Computed values

r2SCAN, against HSE06's band edges run on Mg3CdS4 (space group P-43m), Ag on Mg's site finished: EA − EV = 1.69 eV, defect PL peak position = 1.73 eV, classical carrier capture barrier ΔEb = 2.14 eV
r2SCAN+rVV10 with HSE06 band edges run on Fm-3m gold(100)/Immm K2PtS2(011) stack, coincidence cell 2 (remark: this method failed a lab check: a barrier's change between two metals on one substrate) finished: n-type barrier height = 1.20 eV, p-type barrier height = 1.20 eV